Formula & Symmetry & Theory & Result \\
\hline
Cd$_{4}$HgTe$_{2}$Se$_{3}$ & Cm & Stillinger-Weber (force field) & conventional cell volume 602.9 Å³; number of atoms in the cell 20; volume per atom 30.14 Å³ \\
ZrW$_{3}$SSe$_{7}$ & Cm & rev-vdW-DF2 & conventional cell volume 516.3 Å³; number of atoms in the cell 24; volume per atom 21.51 Å³ \\
MgY$_{2}$B$_{6}$ & P6/mmm & PET-MAD-S 1.6 (machine-learned potential) & conventional cell volume (Z = 1) 102.4 Å³ \\
La$_{4}$Zn$_{4}$Mg$_{3}$In & Pm & r²SCAN & conventional cell volume 303.0 Å³; number of formula units Z 1 \\
SnGeC$_{3}$Si & Cm & GGA-PBEsol & conventional cell volume (Z = 2) 155.0 Å³; volume per atom 12.91 Å³ \\
lutetium trifluoride & Cmcm & r2SCANh & conventional cell volume (Z = 4) 181.3 Å³ \\
germanium ditelluride & P2$_{1}$/c & vdW-DF3-opt1 & conventional cell volume (12 atoms) 368.7 Å³ \\
Ba$_{2}$AgAu$_{2}$ & P4/mbm & r²SCAN & conventional cell volume 310.9 Å³; number of atoms in the cell 10 \\
PtPdNi2Si4 & Pm & SevenNet-l3i5 (machine-learned potential) & conventional cell volume 109.3 Å³; number of formula units Z 1; volume per atom 13.67 Å³ \\
In$_{2}$TeSe & Cm & PBE+D3(BJ) & conventional cell volume 777.5 Å³; number of atoms in the cell 24 \\
ZrSe & P6$_{3}$/mmc & LAK & conventional cell volume 82.87 Å³; number of formula units Z 2 \\
GaAlP2 & P3m1 & r²SCAN & conventional cell volume 162.9 Å³; number of atoms in the cell 8; volume per atom 20.36 Å³ \\
Ag1 Cs2 Cu1 Te2 & P$\bar{6}$m2, No. 187 & SevenNet-0 (machine-learned potential) & conventional cell volume 223.8 Å³; number of atoms in the cell 6 \\
CsNaOsO$_{4}$ & I$\bar{4}$ & r²SCAN & conventional cell volume 327.2 Å³; number of formula units Z 2 \\
DyTi$_{2}$O$_{5}$ & Pbam & r²SCAN & conventional cell volume (32 atoms) 369.0 Å³ \\
LiMg$_{2}$P$_{2}$ & I4/mmm & r2SCAN+rVV10 & conventional cell volume (Z = 2) 196.5 Å³; volume per atom 19.65 Å³ \\